First-principles data

Calculations on the (100) surface of GdAuO3 in Pbcm with DFT-r2SCAN yield a surface energy per unit area of 0.91 J/m2.

Calculations on diindium trioxide (In₂O₃) in P6₃/mmc with DFT-r2SCAN yield an occupation n_5s per In atom of 0.6, an In 5s-band center vs. VBM (occupied states) of -4.46 eV, an occupation n_5p per In atom of 0.7, an In 5p-band center vs. VBM (occupied states) of -2.74 eV, an occupation n_2p per O atom of 4.9 and an O 2p-band center vs. VBM (occupied states) of -1.91 eV.

With PBEsol+DMFT, we obtain for v_Cr× in Ru₅CrSi₄ in P4/mmm (40-atom cell) (remark: not the ground state) a highest long-lived on-site d-electron moment in the paramagnetic (PM) phase of 1.931 μ_B and a max. d-shell μ_inst of 2.701 μ_B.

Calculations on gadolinium metaborate (GdB₃O₆) in C2/c with DFT-r2SCAN yield a computed band gap of 4.48 eV.